Compound & Symmetry & Method & Result \\
\hline
HfZr$_2$TiO$_8$ & #160 & SevenNet-0 (machine-learned potential) & unit cell volume (hexagonal axes) 388.1 Å³; number of formula units Z 3 \\
MnB$_4$ & #14 & revPBE+D3 & unit cell volume 139.8 Å³; number of formula units Z 4 \\
TiAg$_3$ & #194 & SCAN+rVV10 & unit cell volume 135.0 Å³; number of atoms in the cell 8 \\
Li$_2$CoF$_4$ & #12 & r²SCAN+U & unit cell volume (Z = 2) 146.6 Å³ \\
Hf$_2$ZrTiSi$_4$ & #6 & PET-OMAD-S (machine-learned potential) & unit cell volume 130.9 Å³; number of formula units Z 1 \\
Zr$_3$Ti$_3$Ge$_2$P & #189 & DFT-HSE06 & unit cell volume (Z = 1) 156.0 Å³ \\
MgHg(SO$_4$)$_2$ & #12 & DFT-r2SCAN & unit cell volume 312.7 Å³; number of formula units Z 2 \\
Nb$_2$TiSe$_6$ & #12 & r²SCAN+rVV10 & unit cell volume 396.3 Å³; number of atoms in the cell 18 \\
Pb$_3$Sn$_2$Se$_2$Te$_3$ & #44 & PET-MAD-S 1.6 (machine-learned potential) & unit cell volume (Z = 2) 640.6 Å³ \\
HfSnO$_4$ & #119 & SevenNet-0+D3(BJ) (machine-learned potential) & unit cell volume 169.1 Å³; number of atoms in the cell 12 \\
Gd$_5$Ni$_3$ & #193 & DFT-PBE & unit cell volume (16 atoms) 370.6 Å³ \\
Zn3Cd3S2SeTe3 & Cm & DFT-PBEsol & unit cell volume (Z = 2) 642.3 Å³; volume per atom 26.76 Å³ \\